DFT-LDA gives rhombohedral Ba2BiTaO6 (under +3.6% shear between [1-100] and [0001]) an electron band mass of 0.47 m₀. r²SCAN predicts that triclinic KScTeSe (P1, no. 1) (remark: doubtful) has an electron band mass of 0.72 m₀. r²SCAN predicts that monoclinic Y2Ag3ScS6 (C2/m, no. 12) has an electron band mass of 1.00 m₀. r2SCAN+rVV10 gives rhombohedral La7RuBr12 (R-3, no. 148) an electron band mass of 8.60 m₀.